DFT results

Q: What does r²SCAN with spin–orbit coupling give for Cr2CoRh9 (P4/mmm)?
A: The orbital moments (spins along c, Co) is 0.088 μB and the orbital moments (spins along a, Co) is 0.089 μB.

Q: What does r²SCAN with spin–orbit coupling give for ScTi2Fe9 (R-3m)?
A: The orbital moments (spins along c, Sc) is -0.005 μB and the orbital moments (spins along a, Sc) is -0.002 μB.

Q: What does r²SCAN with spin–orbit coupling give for Sr3ScCrO6 (R-3c)?
A: The orbital moments (spins along c, Cr) is -0.021 μB and the orbital moments (spins along a, Cr) is -0.022 μB.

Task: estimate the r²SCAN with spin–orbit coupling result for CrMnRh2 (P4/mmm).
Answer: orbital moments (spins along a, Rh) 0.005 μB

Q: What does r²SCAN with spin–orbit coupling give for Ta4FeRu3 (I4/mmm)?
A: The orbital moments (spins along c, Ta) is 0.006 μB and the orbital moments (spins along c, Fe) is 0.074 μB.

Task: estimate the r²SCAN with spin–orbit coupling result for Zr2Co2Al (P4/mbm).
Answer: orbital moments (spins along c, Co) 0.050 μB and orbital moments (spins along a, Co) 0.053 μB

Q: What does r²SCAN with spin–orbit coupling give for Rb2MnVF6 (Fm-3m)?
A: The orbital moments (spins along a, V) is -0.027 μB.

Task: estimate the r²SCAN with spin–orbit coupling result for LiFeN (Pnma).
Answer: orbital moments (spins along b, Fe) 0.035 μB and orbital moments (spins along c, Fe) 0.028 μB

Q: What does r²SCAN with spin–orbit coupling give for Co11Ni4 (P42/mnm)?
A: The orbital moments (spins along a, Ni) is 0.035 μB.

Task: estimate the r²SCAN with spin–orbit coupling result for CrV4Se8 (F-43m).
Answer: orbital moments (spins along a, Cr) -0.007 μB and orbital moments (spins along a, V) -0.021 μB

Task: estimate the r²SCAN with spin–orbit coupling result for CuCrS2 (R3m).
Answer: orbital moments (spins along c, Cu) -0.001 μB and orbital moments (spins along a, Cu) 0.002 μB

Q: What does r²SCAN with spin–orbit coupling give for Ta3Fe2Ru (P4/mmm)?
A: The orbital moments (spins along c, Fe) is 0.057 μB, the orbital moments (spins along c, Ru) is -0.007 μB and the orbital moments (spins along a, Fe) is 0.052 μB.

Task: estimate the r²SCAN with spin–orbit coupling result for Rh2CrIn (Fm-3m).
Answer: orbital moments (spins along [1 1 −1], Rh) -0.021 μB and orbital moments (spins along [1 −1 0], Rh) -0.005 μB

Task: estimate the r²SCAN with spin–orbit coupling result for V6FeRu (Cmmm).
Answer: orbital moments (spins along a, Ru) 0.005 μB

Task: estimate the r²SCAN with spin–orbit coupling result for YCoNiSi2 (I-4m2).
Answer: orbital moments (spins along c, Co) 0.039 μB, orbital moments (spins along c, Ni) 0.015 μB and orbital moments (spins along a, Ni) 0.005 μB

Task: estimate the r²SCAN with spin–orbit coupling result for NaMn(CO3)2 (P-1).
Answer: orbital moments (spins along [0.88 1 0.49], Mn) -0.024 μB